Calculated properties

scandium gallium aluminum nitride Sc3GaAl2N6 in Pm, neutral Sc vacancy (V(Sc)) (site 1 of 3), 24 atoms per supercell
functional: HSE06
remark: doubtful: the moment doesn't fit the electron count, so bands are partly filled on this k-mesh
computed largest spacing between adjacent energy levels near the Fermi level: 1.627 eV
computed energy separation between the highest filled and lowest empty states: 0.000 eV
total magnetic moment per cell: 2.75 μ_B
maximum spin magnetic moment on a single atom: 0.501 μ_B

BeZn3S2Se2 in Cmm2, neutral Se vacancy, 32-atom cell
functional: DD-r²SCANH
computed largest spacing between adjacent energy levels near the Fermi level: 3.542 eV
computed energy separation between the highest filled and lowest empty states: 3.542 eV

zinc hafnium nitride ZnHfN2 in I-42d, C-for-N substitution (C(N)), 1-in-16 replacement
functional: DD-RSH-CAM
remark: doubtful
computed largest spacing between adjacent energy levels near the Fermi level: 1.708 eV

PtSi3P2 in P1
functional: r²SCAN+D3(BJ)-ATM
computed largest spacing between adjacent energy levels near the Fermi level: 0.713 eV
computed energy separation between the highest filled and lowest empty states: 0.713 eV